When LaPt4Ge12 (Im-3) is measured, the Sommerfeld coefficient is 76 mJ/(mol K²) (filled skutterudite, specific heat). r2SCAN predicts that LaPt4Ge12 (Im-3) has a superconducting gap of 2.1 meV, a gap spread of 11 %, a London penetration depth of 81 nm, a coherence length of 17 nm, a Sommerfeld coefficient with phonon enhancement of 64 mJ/(K² mol of formula units) and a states of both spins at Fermi level of 0.71 per eV per atom.
Experiment gives BaPtSi3 (I4mm) a Sommerfeld coefficient of 5.7 mJ/(mol K²) (BaNiSn3 type, heat capacity). r2SCAN gives BaPtSi3 (I4mm) a superconducting gap of 0.30 meV, a gap spread of 48 %, a London penetration depth of 52 nm, a coherence length of 320 nm, a Sommerfeld coefficient with phonon enhancement of 6.0 mJ/(K² mol of formula units) and a states of both spins at Fermi level of 0.33 per eV per atom.
Experiment gives LaTe (Fm-3m) a Sommerfeld coefficient of 5.24 mJ/(mol K²) (NaCl type, separated from specific heat at medium temperatures). r2SCAN predicts that rock salt lanthanum monotelluride has a superconducting gap of 0.080 meV, a London penetration depth of 49 nm, a coherence length of 1200 nm, a Sommerfeld coefficient with phonon enhancement of 5.2 mJ/(K² mol of formula units), a states of both spins at Fermi level of 0.74 per eV per atom and a plasma energy of 4.9 eV.
Experiment gives SrAuSi3 (I4mm) a Sommerfeld coefficient of 6 mJ/(mol K²) (BaNiSn3 type, polycrystal, specific heat). PBEsol + spin-orbit coupling gives SrAuSi3 (I4mm) a superconducting gap of 0.083 meV, a London penetration depth of 48 nm, a coherence length of 1500 nm, a Sommerfeld coefficient with phonon enhancement of 4.3 mJ/(K² mol of formula units), a states of both spins at Fermi level of 0.26 per eV per atom and a plasma energy of 4.9 eV.